TlNbCl6 (space group C2/c, no. 15) by r²SCAN+rVV10 -> conduction-band effective mass 1.70 m_e
Nb3TeI7 (space group P3m1) by r²SCAN+D3(BJ) -> conduction-band effective mass 0.91 m_e
Zr2Sn3S2Se8 (space group P3m1, no. 156) by r²SCAN+D3(BJ) -> conduction-band effective mass 0.54 m_e
Ca3SrNb2O9 (space group P-3m1) by EV93 -> conduction-band effective mass 0.93 m_e
ZnMnO3 (space group Pnma, no. 62) by r²SCAN+U -> conduction-band effective mass 0.97 m_e
VHTeSe (space group R3m, no. 160) by r²SCAN+rVV10 -> conduction-band effective mass 0.83 m_e
LuVF6 (space group C2/m, no. 12) by r²SCAN+U -> conduction-band effective mass 8.00 m_e
LiMnInCl4 (space group P21/m) by r²SCAN+U+rVV10 -> conduction-band effective mass 1.90 m_e
ScGa3Al2P6 (space group C222, no. 21) by hybrid DFT (HSE06) -> conduction-band effective mass 0.47 m_e
alpha-lithium gallium oxide by DFT (r2SCAN) -> conduction-band effective mass 0.43 m_e
Ga2TeSe2 (space group Cc, no. 9) by r²SCAN+rVV10 -> conduction-band effective mass 0.31 m_e
Fr2Li2HfTe4 (space group C222) by r²SCAN+rVV10 -> conduction-band effective mass 1.10 m_e